Simulation summary

Within TM, cubic AlCu2Ru (No. 216) is found to have a conventional cell volume (16 atoms) of 199.1 Å³ and a volume per atom of 12.44 Å³.
orthorhombic AlCN3NbTa2 (No. 25) was studied in PBE, where its conventional cell volume (Z = 1) equals 83.73 Å³ and its volume per atom equals 10.47 Å³.
orthorhombic ordered BaSr1.5Ca0.5SiO5 (No. 26) was studied in HSE06, where its conventional cell volume (36 atoms) equals 524.5 Å³.
monoclinic Al3As3B3Bi2Sb (No. 8) was studied in MACE-MPA-0 (machine-learned potential), where its conventional cell volume equals 524.1 Å³ and its number of formula units Z equals 2.
Within SevenNet-0+D3(BJ) (machine-learned potential), rhombohedral BrCN (No. 160) is found to have a conventional cell volume (hexagonal axes, Z = 3) of 196.7 Å³.
Within PET-OMat-S (machine-learned potential), rhombohedral MoN2Nb (No. 166) is found to have a conventional cell volume (hexagonal axes, Z = 3) of 126.8 Å³.
Within LDA, tetragonal dimanganese boride (Mn2B) (No. 140) is found to have a conventional cell volume (Z = 4) of 99.62 Å³ and a volume per atom of 8.302 Å³.
Within MACE-MPA-0 (machine-learned potential), HfTiO4 (Pc) is found to have a conventional cell volume (12 atoms) of 132.7 Å³.
Within MACE-MPA-0 (machine-learned potential), orthorhombic CdO2Sr (No. 62) is found to have a conventional cell volume of 251.3 Å³ and a number of formula units Z of 4.
rhombohedral AlCo4Ge3 (No. 146) was studied in r2SCAN, where its conventional cell volume (hexagonal axes, Z = 3) equals 291.4 Å³ and its volume per atom equals 12.14 Å³.
cubic IrSb (No. 225) was studied in LDA, where its conventional cell volume (8 atoms) equals 151.2 Å³ and its volume per atom equals 18.90 Å³.
RbCdPO4 (P63) was studied in r2SCAN+rVV10, where its conventional cell volume (14 atoms) equals 232.1 Å³ and its volume per atom equals 16.58 Å³.
orthorhombic BeKN (No. 64) was studied in r2SCAN+D4, where its conventional cell volume equals 321.2 Å³ and its number of atoms in the cell equals 24.
trigonal AgCu5Ru2 (No. 156) was studied in PET-OMat-S (machine-learned potential), where its conventional cell volume (Z = 1) equals 105.8 Å³.
rutile-type osmium dioxide was studied in B3LYP, where its conventional cell volume (6 atoms) equals 66.30 Å³.
Within HSE06, Ca2NbMoO6 (P21/c) is found to have a conventional cell volume (Z = 2) of 241.8 Å³.
Within r2SCAN, HfZr2TiO8 (Cmm2) is found to have a conventional cell volume of 291.2 Å³ and a number of formula units Z of 2.
Within SOGGA, MgGa2S4 (P-42m) is found to have a conventional cell volume of 149.1 Å³ and a number of atoms in the cell of 7.
chalcopyrite CuGaTe2 (I-42d) was studied in PBE, where its conventional cell volume equals 452.7 Å³ and its number of atoms in the cell equals 16.
RbLaS2 (P63/mmc) was studied in MACE-MPA-0 (machine-learned potential), where its conventional cell volume (8 atoms) equals 251.0 Å³ and its volume per atom equals 31.38 Å³.
o′-phosphorus pentoxide was studied in r2SCAN+rVV10, where its conventional cell volume equals 340.5 Å³ and its number of formula units Z equals 4.
monoclinic Br4Cl4TaY (No. 3) was studied in LDA, where its conventional cell volume (Z = 1) equals 278.2 Å³ and its volume per atom equals 27.82 Å³.
Within r2SCAN, monoclinic Na3O6RuSr2 (No. 12) is found to have a conventional cell volume of 336.0 Å³, a number of atoms in the cell of 24 and a volume per atom of 14.00 Å³.
Within PBEsol, YScInN3 (Pmmn) is found to have a conventional cell volume of 152.3 Å³, a number of atoms in the cell of 12 and a volume per atom of 12.69 Å³.